DFT results

Crystal  Space group  Case  Method  Remark  Result
CrCs2H6Rb  Fm-3m, #225  -  r2SCAN  -  mean Bader charge (Cs) 0.79 e; mean Bader charge (Rb) 0.79 e; mean Bader charge (Cr) 1.28 e; mean Bader charge (H) -0.61 e
interface of β-In0.5Ga1.5O3 with β-Al0.5In0.5GaO3, coherently strained to (010)-oriented β-Al0.5In0.5GaO3  -  -  a dielectric-dependent hybrid with spin–orbit coupling  this method failed a lab check: barrier for holes  hole barrier from the first layer into the second -0.130 eV
C2SiTi  R3m, #160  -  SOGGA  -  bulk modulus 192 GPa
Y2CuSn  P21/m  119Sn Mössbauer spectrum  r2SCAN  -  isomer shift against CaSnO3 or SnO2 (Sn) 1.75 mm/s; quadrupole splitting (Sn) 0.23 mm/s; field gradient Vzz (Sn) -2.63 ×10²¹ V/m²; field gradient's asymmetry (Sn) 0.44
Fe2Rh5Pt5  C2/m  -  r2SCAN  -  net magnetic moment 0.00 μB/atom
GdLiMg2Mo6O16  P3m1, #156  -  r²SCAN+U  -  largest atomic moment 6.84 μB; magnetisation 0.00 T; lead of parallel spins over the best other order -28 meV per magnetic atom
MgB9N(0001) covered by LaRh2(111)  -  -  r²SCAN+rVV10  -  shortest distance across 2.08 Å; interface dipole -1.30 eV
BaGa4Ir2Pd  R-3m, #166  -  r2SCAN  -  width of hyperbolic range 0.00 eV; mean interband ε2 from 800 to 2500 nm 30
CSi2Sn5  Cmm2, #35  -  MACE-MPA-0 (machine-learned potential)  doubtful: it relaxed to a cell whose proportions differ from the given one's by over 8%  volume 25.6 Å³/atom
WS2(0001) covered by NiMnSb(111)  -  -  r²SCAN+rVV10  this method failed a lab check: work of separation  work of separation 0.91 J/m²
InScSe3  Cmc2_1, #36  -  r²SCAN+rVV10  -  mean Bader charge (Sc) 1.80 e; mean Bader charge (In) 1.20 e; mean Bader charge (Se) -1.00 e
O5Rb5Th  C2/m, #12  -  r2SCAN  -  states at the Fermi level per eV per atom of its element (Th 6d) 0.024; states at the Fermi level per eV per atom of its element (Th 5f) 0.41; states at the Fermi level per eV per atom of its element (O 2p) 1.38
Fe3RuTi4(110) surface  P4/mmm, #123  10.4 Å thick  r2SCAN  -  mean distance to the nearest neighbour 2.490 Å; distance between the film's outermost nuclei 8.530 Å; shortest distance between two atoms 2.352 Å
MoO6W  Amm2, #38  H_i defect, at the defect's most favorable μ limit  r²SCAN with HSE06 band edges  -  formation energy with Fermi level in mid gap -0.60 eV
GaRh3O6  P2/m  -  r2SCAN  -  elastic constant (C11) 489 GPa; elastic constant (C12) 186 GPa; elastic constant (C13) 115 GPa; elastic constant (C22) 384 GPa; elastic constant (C23) 124 GPa; elastic constant (C33) 369 GPa
Sc2AgS  Cmcm  -  r2SCAN  -  width of hyperbolic range 0.00 eV; mean interband ε2 from 800 to 2500 nm 31
MnNiRh6  P4/mmm, #123  -  r2SCAN  -  field gradient Vzz (Mn) -0.49 ×10²¹ V/m²; field gradient's asymmetry (Mn) 0.00; quadrupole coupling size (Mn) 3.90 MHz; highest NQR line (Mn) 1.17 MHz; field gradient Vzz (Ni) 0.56 ×10²¹ V/m²; field gradient's asymmetry (Ni) 0.00
AlIn2Y3  Cmmm, #65  -  r2SCAN  -  mean Bader basin volume (Y) 18.3 Å³; mean Bader basin volume (In) 33.2 Å³; mean Bader basin volume (Al) 31.4 Å³
C11H12ClO4P  P-1, #2  -  r²SCAN+rVV10  -  electrons per atom (filled shells, C 2p) 2.8; band centre from the valence band top (filled shells, C 2p) -5.51 eV; electrons per atom (filled shells, H 1s) 0.6; band centre from the valence band top (filled shells, H 1s) -5.85 eV; electrons per atom (filled shells, P 3p) 1.2; band centre from the valence band top (filled shells, P 3p) -6.31 eV
O8V3Zn2  C2/m, #12  -  r²SCAN+U  -  mean on site force constant (Zn) 134 N/m; mean on site force constant (V) 347 N/m; mean on site force constant (O) 218 N/m
MgPt3  Pm-3m, #221  -  r2SCAN  -  superconducting gap 0.17 meV; gap spread 52 %; London penetration depth 36 nm; coherence length 430 nm; Sommerfeld coefficient with phonon enhancement 14 mJ/(K² mol of formula units); states of both spins at Fermi level 0.96 per eV per atom
Cu3Pd4Ta  I4/mmm, #139  -  r2SCAN  -  colour CIELAB (L*) 83; colour CIELAB (a*) 1; colour CIELAB (b*) -2; colour CIELAB (C*) 2
CCeMo2Si2  P4/mmm, #123  -  r2SCAN  -  electrons per atom (filled shells, Si 3p) 2.7; band centre from the Fermi level (filled shells, Si 3p) -3.50 eV; electrons per atom (filled shells, C 2p) 3.1; band centre from the Fermi level (filled shells, C 2p) -4.25 eV
Ba5P6Sn2  Pbam, #55  -  r²SCAN+rVV10  -  energy above hull 8 meV/atom; cohesive energy 4.08 eV/atom; density 4.67 g/cm³; formation energy with spin-orbit coupling -1.050 eV/atom
Ag2F6Fr3  I4/mmm, #139  -  HSE06  -  sizes of the largest moments within atomic spheres (Ag) 0.27 μB
MgHgS2  P3m1  -  GW (G0W0 from r²SCAN)  -  computed least direct gap 1.99 eV; quasiparticle weight at valence top 0.75; quasiparticle weight at conduction bottom 0.79; computed band gap with spin-orbit coupling 1.96 eV; computed least direct gap with spin-orbit coupling 1.96 eV
Mg2CuAlTe4  I-42m  -  PBEsol  -  lowest optical phonon at the zone centre (negative if imaginary) 51.66 cm⁻¹; mean electronic relative permittivity 7.539; long-wavelength refractive index (mean over directions) 2.746
B2Ge2O8Sr  Pnma, #62  at a temperature of 300 K  r2SCAN  -  frequency below which heat is carried in 100 nm grains (50%) 68 cm-1; frequency below which heat is carried in 100 nm grains (90%) 245 cm-1
Nb2O8PuRb3  P-3m1, #164  -  r²SCAN shifted to the HSE06 gap  -  refractive index at long wavelengths 1.78; electronic permittivity 3.16; refractive index at 589 nm 1.81; birefringence at long wavelengths 0.039; birefringence at 589 nm 0.034; Abbe number 32
C8H12FNO4S  P-1  -  r²SCAN+rVV10  -  gap slope with pressure -37.7 meV/GPa; computed gap slope with log volume 0.47 eV; computed least direct gap slope with log volume 0.16 eV; hydrostatic bulk modulus 12.5 GPa
CsFe2O18P6  C2/m, #12  -  r²SCAN+U  -  formation energy -2.35 eV/atom
AgCaGe2Mg  I-4m2, #119  -  r2SCAN  -  volume 20.9 Å³/atom